Task: estimate the a learned potential, harmonic, at constant volume, without any electrons' part, on a structure that the potential relaxed and DFT didn't result for ZnNiMnO₄ (P4₃22, no. 95).
Answer: harmonic heat capacity at 298 K by a learned potential 128.8 J/(mol K)

Task: estimate the a learned potential, harmonic, at constant volume, without any electrons' part, on a structure that the potential relaxed and DFT didn't result for barium dimolybdate (BaMo₂O₇) (Cmc2₁, no. 36).
Answer: harmonic heat capacity at 298 K by a learned potential 187 J/(mol K)

Q: What does a learned potential, harmonic, at constant volume, without any electrons' part, on a structure that the potential relaxed and DFT didn't give for CuTaMoO₆ (P1, no. 1)?
A: The harmonic heat capacity at 298 K by a learned potential is 171.0 J/(mol K).

Q: What does PET-MAD, harmonic, at constant volume, on a structure that the potential relaxed and DFT didn't give for InZr3N5 (Cmcm)?
A: The harmonic heat capacity at 298 K by a learned potential is 173.7 J/(mol K).

Task: estimate the PET-OMat, harmonic, at constant volume, on a structure that the potential relaxed and DFT didn't result for Ga2RuO6 (Pbcn).
Answer: harmonic heat capacity at 298 K by a learned potential 171.9 J/(mol K)

Task: estimate the PET-MAD, harmonic, at constant volume, on a structure that the potential relaxed and DFT didn't result for Mg₃O₂(SeO₃) (P1̄, no. 2).
Answer: harmonic heat capacity at 298 K by a learned potential 168.3 J/(mol K)

Task: estimate the PET-MAD, harmonic, at constant volume, on a structure that the potential relaxed and DFT didn't result for MgPtMoO₆ (P1̄, no. 2).
Answer: harmonic heat capacity at 298 K by a learned potential 162.9 J/(mol K)

Task: estimate the PET-MAD, harmonic, at constant volume, on a structure that the potential relaxed and DFT didn't result for Ag₂IrGa (P4mm, no. 99).
Answer: harmonic heat capacity at 298 K by a learned potential 96.4 J/(mol K)